Calculations on intermetallic SrMg$_{2}$Au$_{2}$Pb$_{2}$ (space group R$\bar{3}$m) with r²SCAN yield a volumetric mass density of 9.041 g/cc, a mean distance to the closest neighbouring atom of 2.922 Å, a unit-cell edge length a of 4.712 Å, a unit-cell edge length c of 27.07 Å and an avg. NN distance at the Pb site (10 neighbors) of 3.174 Å. With r²SCAN, we obtain for LaYO2Te (space group I4mm) (remark: without LO-TO splitting) a maximum zone-center phonon frequency (no LO-TO splitting) of 464 cm⁻¹.